Formula	Space group	System	Functional	Remark	Result
ordered KBr0.5Cl0.5	P4/nmm	superlattice with 2/2 periodicity	r²SCAN	-	static dielectric constant 5.0
VPd3Au2	Cmmm	-	PBEsol+SOC	not the ground state	density of states within about 0.2 eV of the Fermi level 0.969 states/eV per atom; largest spin moment on one atom 1.445 μB; largest orbital moment on one atom, in size 0.043 μB
CuHg2AlTe4	Pmn21	-	GGA-PBEsol	-	median energy of the optical transitions 3.158 eV
InBa	Cmcm	(150) face	GGA-PBEsol	perhaps lowered by a distortion	surface energy 0.43 J/m2